Calculations on NbIr3 (Pm-3m) with r2SCAN yield an absorptive part of the interband relative permittivity at 3 eV of 41 and an absorptive part of the interband relative permittivity at 5 eV of 14.

With r2SCAN, we obtain for monoclinic Pd₅Cu₅Au₂ (C2/m) an absorptive part of the interband relative permittivity at 3 eV of 10 and an absorptive part of the interband relative permittivity at 5 eV of 5.5.

With r2SCAN, we obtain for tetragonal MoRh₄Zn₃ (P4/mmm) an absorptive part of the interband relative permittivity at 0.5 eV of 50, an absorptive part of the interband relative permittivity at 0.75 eV of 33, an absorptive part of the interband relative permittivity at 1 eV of 40, an absorptive part of the interband relative permittivity at 1.25 eV of 31, an absorptive part of the interband relative permittivity at 1.5 eV of 29 and an absorptive part of the interband relative permittivity at 2 eV of 34.

With r2SCAN, we obtain for tetragonal CaY₂Sc (P4/mmm) an absorptive part of the interband relative permittivity at 3 eV of 6.8 and an absorptive part of the interband relative permittivity at 5 eV of 3.8.

With r2SCAN, we obtain for hexagonal BaSrCu₄Si₂ (P6̄m2) an absorptive part of the interband relative permittivity at 3 eV of 6.4 and an absorptive part of the interband relative permittivity at 5 eV of 5.2.

With r2SCAN, we obtain for hexagonal Ce₃Al an absorptive part of the interband relative permittivity at 0.5 eV of 95, an absorptive part of the interband relative permittivity at 0.75 eV of 68, an absorptive part of the interband relative permittivity at 1 eV of 53, an absorptive part of the interband relative permittivity at 1.25 eV of 43, an absorptive part of the interband relative permittivity at 1.5 eV of 34 and an absorptive part of the interband relative permittivity at 2 eV of 28.

With r2SCAN, we obtain for Rh2In3 (Immm) an absorptive part of the interband relative permittivity at 3 eV of 9.9 and an absorptive part of the interband relative permittivity at 5 eV of 12.

With r2SCAN, we obtain for La2Ir4CuGe3 (P-4m2) an absorptive part of the interband relative permittivity at 0.5 eV of 43, an absorptive part of the interband relative permittivity at 0.75 eV of 33, an absorptive part of the interband relative permittivity at 1 eV of 29, an absorptive part of the interband relative permittivity at 1.25 eV of 24, an absorptive part of the interband relative permittivity at 1.5 eV of 28 and an absorptive part of the interband relative permittivity at 2 eV of 20.

With r2SCAN, we obtain for LaMgPd2Ga (I-4m2) an absorptive part of the interband relative permittivity at 0.5 eV of 93, an absorptive part of the interband relative permittivity at 0.75 eV of 68, an absorptive part of the interband relative permittivity at 1 eV of 39, an absorptive part of the interband relative permittivity at 1.25 eV of 28, an absorptive part of the interband relative permittivity at 1.5 eV of 15 and an absorptive part of the interband relative permittivity at 2 eV of 10.

With r2SCAN+rVV10, we obtain for rhombohedral Bi₄As₃ (R3̄m) an absorptive part of the interband relative permittivity at 3 eV of 5.4 and an absorptive part of the interband relative permittivity at 5 eV of 2.1.

Calculations on monoclinic Hf₄CTe₅ (C2/m) with r2SCAN yield an absorptive part of the interband relative permittivity at 0.5 eV of 20, an absorptive part of the interband relative permittivity at 0.75 eV of 18, an absorptive part of the interband relative permittivity at 1 eV of 13, an absorptive part of the interband relative permittivity at 1.25 eV of 8.9, an absorptive part of the interband relative permittivity at 1.5 eV of 7.5 and an absorptive part of the interband relative permittivity at 2 eV of 8.1.

With r2SCAN+U, we obtain for rhombohedral YbU(BO₃)₂ (R3̄) an absorptive part of the interband relative permittivity at 0.5 eV of 0.11, an absorptive part of the interband relative permittivity at 0.75 eV of 0.19, an absorptive part of the interband relative permittivity at 1 eV of 0.10, an absorptive part of the interband relative permittivity at 1.25 eV of 0.03, an absorptive part of the interband relative permittivity at 1.5 eV of 0.00 and an absorptive part of the interband relative permittivity at 2 eV of 0.04.